Simulation summary

When hexagonal VTaCN (No. 187) is calculated with GGA-PBEsol, the conventional cell volume is 45.55 Å³, the number of atoms in the cell is 4 and the volume per atom is 11.39 Å³.
When Cr7Se12 (C2/m) is calculated with r²SCAN, the conventional cell volume (38 atoms) is 826.5 Å³.
We ran rev-vdW-DF2 on Cu2CoAl4 (P4/mmm) and found that its volume of the unit cell is 96.51 Å³ and its number of atoms in the cell is 7.
When trigonal GeSiCSn (No. 156) is calculated with GGA-PBE, the volume of the conventional unit cell is 152.3 Å³ and the number of atoms in the cell is 8.
We ran r²SCAN on tetragonal ScHf2ZrN4 (No. 123) and found that its unit cell volume (Z = 1) is 92.96 Å³.
We ran r²SCAN on orthorhombic W5Mo2 (No. 69) and found that its conventional cell volume is 443.4 Å³ and its number of formula units Z is 4.
When rhombohedral GeSi2C2 (No. 160) is calculated with LDA, the volume of the conventional unit cell (hexagonal axes, Z = 6) is 365.8 Å³.
We ran r²SCAN on tetragonal CoPt6Sn (No. 123) and found that its conventional cell volume is 123.9 Å³ and its number of atoms in the cell is 8.
When trigonal Cs3Sb2Cl9 (No. 164) is calculated with GGA-PBE, the unit cell volume (14 atoms) is 501.4 Å³.
We ran MACE-MPA-0 (machine-learned potential) on monoclinic TiMoS3 (No. 11) and found that its cell volume is 169.8 Å³ and its number of formula units Z is 2.
We ran r2SCAN+rVV10 on rhombohedral Ba2SnI6 (No. 166) and found that its unit cell volume (hexagonal axes) is 1288 Å³ and its number of atoms in the cell is 27.
We ran AM05 on TaWMo2Si8 (I-4m2) and found that its cell volume V is 323.0 Å³, its number of formula units Z is 2 and its volume per atom is 13.46 Å³.
When PtCuAg2 (Pmm2) is calculated with r²SCAN, the cell volume (Z = 1) is 61.44 Å³ and the volume per atom is 15.36 Å³.
When Ac4Mn3AlSi4B12 (C222) is calculated with r²SCAN, the cell volume (Z = 2) is 686.4 Å³.
We ran Stillinger-Weber (force field) on monoclinic Cd4Hg2Se2TeS3 (No. 5) and found that its conventional cell volume is 655.1 Å³ and its number of formula units Z is 2.
We ran r²SCAN on orthorhombic Sr2AuGe (No. 38) and found that its conventional cell volume (Z = 2) is 237.4 Å³.
When rhombohedral Y4CON2 (No. 166) is calculated with GGA-PBEsol, the unit cell volume (hexagonal axes, Z = 3) is 352.8 Å³.
When tetragonal ZrSi2Ge (No. 139) is calculated with MS-PBEl, the unit cell volume (8 atoms) is 132.0 Å³.
We ran r²SCAN on monoclinic PbCd4S5 (No. 12) and found that its unit-cell volume is 428.7 Å³, its number of atoms in the cell is 20 and its volume per atom is 21.43 Å³.
When monoclinic ordered Al0.5Ga0.5B2 (No. 12) is calculated with r²SCAN, the unit cell volume is 427.9 Å³ and the number of atoms in the cell is 48.
We ran GGA-PBEsol on hexagonal Ti2VC3 (No. 194) and found that its unit cell volume (Z = 2) is 113.6 Å³.
When BaScNi4P4 (P4/mmm) is calculated with r²SCAN, the unit cell volume (Z = 1) is 155.5 Å³.
When hexagonal Ti3C2S (No. 194) is calculated with r2SCAN+rVV10, the volume of the conventional unit cell is 139.3 Å³ and the number of atoms in the cell is 12.
When orthorhombic KCuZrTe3 (No. 63) is calculated with GGA-PBE, the unit cell volume is 729.4 Å³ and the number of atoms in the cell is 24.